r2SCAN meta-GGA run on hexagonal SrPdP in P-6m2 finished: ρ = 5.65 g cm⁻³, signed distance to the hull of all other phases (positive above) = -50 meV/atom, cohesive energy of the solid = 4.21 eV/atom, density of states at the Fermi level = 0.44 per eV per atom
r2SCAN meta-GGA run on La4Cr3Ru3O18 in P-3 finished: net spin moment = 0.0 μB per atom